Q: What does r2SCAN+rVV10 give for a film of orthorhombic YF3(010) on rhombohedral RbLaS2(10-14)?
A: The work of separation W_sep is 0.47 J m-2, the minimum distance across the interface d_min is 2.55 Å and the interfacial dipole shift is 0.54 eV.

Task: estimate the r2SCAN+rVV10 result for a film of tetragonal CaMoO4(101) on monoclinic GdNbO4(110), coincidence cell 2.
Answer: work of separation W_sep 1.48 J m-2, minimum distance across the interface d_min 2.33 Å and interfacial dipole shift 0.411 eV

Task: estimate the r2SCAN+rVV10 result for a film of cubic Ir(111) on hexagonal Y5Ge3(0001).
Answer: work of separation W_sep 3.92 J m-2, minimum distance across the interface d_min 2.44 Å and contact potential difference Φ(film) − Φ(substrate) 1.84 eV

Q: What does r2SCAN+rVV10 give for P4/nmm BaHI(001) on Fm-3m MgO(100)?
A: The work of separation W_sep is 0.24 J m-2, the minimum distance across the interface d_min is 3.46 Å and the interfacial dipole shift is 0.06 eV.

Q: What does r2SCAN+rVV10 give for a film of tetragonal CaO2(001) on trigonal ZrSe2(0001)?
A: The work of separation W_sep is 0.35 J m-2, the minimum distance across the interface d_min is 3.13 Å and the interfacial dipole shift is -0.08 eV.

Task: estimate the r2SCAN+rVV10 result for P63/mmc MnSb(10-10) on P-421c Pd4Se(100).
Answer: work of separation W_sep 3.04 J m-2 and minimum distance across the interface d_min 2.55 Å

Q: What does r2SCAN+rVV10 give for a film of cubic InP(110) on orthorhombic InS(010)?
A: The work of separation W_sep is 0.99 J m-2, the minimum distance across the interface d_min is 2.47 Å and the interfacial dipole shift is -1.25 eV.

Q: What does r2SCAN+rVV10 give for a film of cubic YNi2(100) on cubic C(100), coincidence cell 2 (remark: this method failed a lab check: work of separation)?
A: The work of separation W_sep is 4.22 J m-2.

Task: estimate the r2SCAN+rVV10 result for a film of cubic TbMg(110) on tetragonal InGaSb2(100) [zincblende (110)] (remark: this method failed a lab check: work of separation).
Answer: work of separation W_sep 1.71 J m-2

Q: What does r2SCAN+rVV10 give for P-3m1 Ni2In3(10-10) on I-42d ZnSnAs2(110) (remark: this method failed a lab check: work of separation)?
A: The work of separation W_sep is 1.60 J m-2.

Task: estimate the r2SCAN+rVV10 result for Fd-3m Ge(111) on P-1 Bi4O7(010).
Answer: work of separation W_sep 1.43 J m-2, minimum distance across the interface d_min 1.77 Å and interfacial dipole shift 1.04 eV

Q: What does r2SCAN+rVV10 give for Pm-3m NbIr3(110) on Fm-3m CdO(100), fit 2 (remark: this method failed a lab check: work of separation)?
A: The work of separation W_sep is 2.25 J m-2.